First-principles data

Calculations on tetragonal Cu4Y2Ge3Si (space group P-4m2, tetragonal) with DFT (r2SCAN) yield an interband ε2 (3 eV) of 14 and an interband ε2 (5 eV) of 8.9.
Calculations on orthorhombic CoNbY (space group Pnma, orthorhombic) with DFT (r2SCAN) yield a density of 6.97 g/cm³, an energy above competing phases of 65 meV/atom, a cohesive energy of 5.11 eV/atom and a states at Fermi level of 0.86 per eV per atom.
Calculations on tetragonal Pt8Ca (space group I4/mmm, tetragonal) with DFT (r2SCAN) yield a net magnetic moment of 0.0 μB per atom.
With r2SCAN with HSE06 band edges, we obtain for Sb at a substitutional site (SbSi) in diamond cubic elemental silicon (space group Fd-3m, cubic) (in the growth that favours it most) (remark: further charges may be stable) a formation energy with Fermi level in mid gap of 0.69 eV.
Calculations on monoclinic C2H7CoO8P (space group P2_1/c, monoclinic) with r2SCAN+U+rVV10 yield a mean Bader charge (Co) of 1.49 e, a mean Bader charge (H) of 0.57 e, a mean Bader charge (C) of 0.82 e, a mean Bader charge (P) of 3.64 e and a mean Bader charge (O) of -1.35 e.
With r2SCAN+rVV10 with HSE06 band edges, we obtain for an O vacancy (VO) in orthorhombic bismuthyl iodate (space group Pca2_1, orthorhombic) (site 4a at 0.12 0.22 0.39, in equilibrium with the phases into which the crystal would decompose) (remark: further charges may be stable) a formation energy with Fermi level in mid gap of 1.47 eV.
Calculations on a substitutional F impurity at the O site (FO) in tetragonal ordered Hf0.5Ti0.5O2 (space group I4_1/a, tetragonal) with r2SCAN with HSE06 band edges (remark: further charges may be stable) yield a unpaired electrons (charge +1) of 0.00 and a unpaired electrons (charge 0) of 1.
With r2SCAN with HSE06 band edges, we obtain for a substitutional N impurity at the O site (NO) in monoclinic barium dioxide (space group C2/c, monoclinic) an emission width at 300 K (hole capture at charge -1) of 0.79 eV.